{"compound": "C12H8Cl2CoN4", "space_group": "Fdd2", "method": "r2SCAN+rVV10 shifted to the HSE06 gap", "threshold energy for direct absorption of 1 per micrometer [eV]": 3.58, "calculated absorption onset energy minus bandgap [eV]": 0.25, "threshold energy for direct absorption of 10 per micrometer [eV]": 5.40, "589 nm absorption coefficient due to k-conserving transitions [per μm]": 0.00, "photovoltaic efficiency limit of a 0.5 μm film from direct optical transitions [%]": 0.9}
{"compound": "PbMnNpO5", "space_group": "P-1", "method": "r2SCAN+U", "mean atoms-in-molecules (AIM) charge on Pb [e]": 1.42, "mean atoms-in-molecules (AIM) charge on Mn [e]": 1.55, "mean atoms-in-molecules (AIM) charge on Np [e]": 2.83, "mean atoms-in-molecules (AIM) charge on O [e]": -1.16}
{"compound": "BaSrCa", "space_group": "No. 42", "method": "r2SCAN", "formation energy per atom [eV/atom]": 0.0}
{"compound": "(100)-oriented ordered CdTe0.25Se0.75 surface", "space_group": "No. 215", "system": "terminated by half a plane of Cd over 2 Se, from the bulk band edges", "method": "r2SCAN+rVV10", "surface ionisation energy [eV]": 5.6}